Simulation summary

Ti4Al2CO (space group P-3m1) | r2SCAN | interband ε2 (0.5 eV) 54 | interband ε2 (0.75 eV) 42 | interband ε2 (1 eV) 34 | interband ε2 (1.25 eV) 31 | interband ε2 (1.5 eV) 24 | interband ε2 (2 eV) 18
CsCu4Se3 (space group P4/mmm) | r2SCAN | interband ε2 (3 eV) 2.6 | interband ε2 (5 eV) 7.1
CaPtAs (space group I41md) | r2SCAN | interband ε2 (0.5 eV) 48 | interband ε2 (0.75 eV) 17 | interband ε2 (1 eV) 14 | interband ε2 (1.25 eV) 15 | interband ε2 (1.5 eV) 11 | interband ε2 (2 eV) 15
cementite-type Pd3P | r2SCAN | interband ε2 (0.5 eV) 66 | interband ε2 (0.75 eV) 42 | interband ε2 (1 eV) 31 | interband ε2 (1.25 eV) 29 | interband ε2 (1.5 eV) 28 | interband ε2 (2 eV) 17
monoclinic Na3CuAs3 (space group #12) | r2SCAN | interband ε2 (0.5 eV) 15 | interband ε2 (0.75 eV) 9.4 | interband ε2 (1 eV) 4.3 | interband ε2 (1.25 eV) 2.7 | interband ε2 (1.5 eV) 3.8 | interband ε2 (2 eV) 8.9
orthorhombic Y3Zn4Ga4 (space group #71) | r2SCAN | interband ε2 (3 eV) 20 | interband ε2 (5 eV) 7.9
tetragonal LiLa4Cd3 (space group #139) | r2SCAN | interband ε2 (3 eV) 7.3 | interband ε2 (5 eV) 5.1
tetragonal TiVH4 (space group #123) | r2SCAN | interband ε2 (0.5 eV) 19 | interband ε2 (0.75 eV) 26 | interband ε2 (1 eV) 26 | interband ε2 (1.25 eV) 26 | interband ε2 (1.5 eV) 26 | interband ε2 (2 eV) 17
tetragonal LaInAs (space group #129) | r²SCAN+rVV10 | interband ε2 (3 eV) 11 | interband ε2 (5 eV) 8.3
orthorhombic Y2GaSe (space group #63) | r2SCAN | interband ε2 (3 eV) 6.1 | interband ε2 (5 eV) 8.4
orthorhombic Cu4Zn2Ge (space group #65) | r2SCAN | interband ε2 (0.5 eV) 85 | interband ε2 (0.75 eV) 54 | interband ε2 (1 eV) 47 | interband ε2 (1.25 eV) 32 | interband ε2 (1.5 eV) 21 | interband ε2 (2 eV) 15
tetragonal YbCr2Si2 (space group #139) | r2SCAN | interband ε2 (0.5 eV) 41 | interband ε2 (0.75 eV) 26 | interband ε2 (1 eV) 18 | interband ε2 (1.25 eV) 13 | interband ε2 (1.5 eV) 14 | interband ε2 (2 eV) 19